Mo2S3Se (P-3m1) by GFN1-xTB (tight binding) (remark: doubtful: it relaxed to a cell whose proportions differ from the given one's by over 8%) => unit cell volume 222.2 Å³, number of atoms in the cell 12
BiTe2S (Cmcm) by optB86b-vdW => volume of the conventional unit cell 448.8 Å³, number of atoms in the cell 16
K2Li3InS4 (P42/mcm) by DFT-PBE => volume of the conventional unit cell 459.4 Å³, number of atoms in the cell 20, volume per atom 22.97 Å³
Te (tellurium) (R-3m) by r²SCAN+rVV10 => cell volume (hexagonal axes) 95.67 Å³, number of atoms in the cell 3
LaKF4 (P4/mmm) by hybrid DFT (HSE06) => conventional cell volume 103.9 Å³, number of formula units Z 1
TiSn3S8 (P2/m) by DFT (LDA) => conventional cell volume (12 atoms) 245.7 Å³, volume per atom 20.47 Å³
CaInVF6 (P312) by hybrid DFT (HSE06) => unit cell volume 165.8 Å³, number of atoms in the cell 9, volume per atom 18.42 Å³
PdPt4Ga2Al (Pbam) by DFT-PBE => volume of the conventional unit cell 241.8 Å³, number of formula units Z 2
SrCaGeTa4Si7O28 (P1) by DFT (r2SCAN) => unit cell volume (42 atoms) 599.3 Å³
MgLi2SiTe4 (I-42m) by r²SCAN+SOC => cell volume 486.5 Å³, number of formula units Z 2, volume per atom 30.40 Å³
WRu3 (I4/mmm) by DFT-PBEsol => cell volume V 111.5 Å³, number of formula units Z 2
PbBi2O6 (P-31m) by DFT-PBEsol => volume of the conventional unit cell (Z = 1) 144.0 Å³
ZnSnGeAsP (P1) by hybrid DFT (HSE06) => unit-cell volume 110.0 Å³, number of formula units Z 1, volume per atom 22.00 Å³
HfZrC2 (R-3m) by DFT (r2SCAN) => volume of the conventional unit cell (hexagonal axes) 153.5 Å³, number of atoms in the cell 12
InBr (indium monobromide) (Fm-3m) by DFT-PBEsol => volume of the unit cell (Z = 4) 272.5 Å³
AgReO2F4 (P-421m) by r²SCAN+rVV10 => unit-cell volume 232.8 Å³, number of formula units Z 2, volume per atom 14.55 Å³
Ga2Br3Cl (Cm) by r²SCAN+D4 => unit-cell volume 369.1 Å³, number of atoms in the cell 12, volume per atom 30.76 Å³
MgInAlO4 (R3m) by DFT-PBEsol => volume of the unit cell (hexagonal axes, Z = 3) 235.2 Å³
Ti3TlC (Pm-3m) by vdW-DF-cx => unit-cell volume 75.65 Å³, number of atoms in the cell 5, volume per atom 15.13 Å³
δ-dierbium trisulfide (P21/m) by vdW-DF3-opt2 => volume of the unit cell 680.7 Å³, number of atoms in the cell 30, volume per atom 22.69 Å³
NaLi5H4At2 (C222) by hybrid DFT (HSE06) => cell volume V 379.5 Å³, number of formula units Z 2
Ti2Co3Ir2Pt (C2/m) by MACE-MPA-0 (machine-learned potential) => unit cell volume (Z = 2) 216.0 Å³, volume per atom 13.50 Å³
Ti2Co3NiSi4 (C222) by DFT (r2SCAN) => volume of the conventional unit cell 251.7 Å³, number of atoms in the cell 20
VRhGe (F-43m) by PET-OMat-S (machine-learned potential) => unit cell volume (Z = 4) 194.4 Å³
C5H4N2O3S2 (P-1) by rVV10 => conventional cell volume 348.4 Å³, number of formula units Z 2
hemimorphite (Zn4Si2O7(OH)2·H2O) by revPBE => unit-cell volume 493.2 Å³, number of formula units Z 2
RbKSc2As2O (I4mm) by BEEF-vdW => unit cell volume 348.0 Å³, number of atoms in the cell 14
Eu2AgAuAs2 (P-6m2) by MACE-MPA-0 (machine-learned potential) => cell volume V (6 atoms) 145.3 Å³
Zn3STe2 (Imm2) by DFT-PBEsol => conventional cell volume 296.6 Å³, number of formula units Z 2
Li4RaSb2 (R-3m) by HSEsol => unit cell volume (hexagonal axes) 522.0 Å³, number of formula units Z 3
ScBr2Cl (P1) by rVV10 => volume of the conventional unit cell 230.6 Å³, number of formula units Z 2
VO (vanadium(II) oxide) (Amm2) by DFT (r2SCAN) => unit-cell volume (24 atoms) 233.8 Å³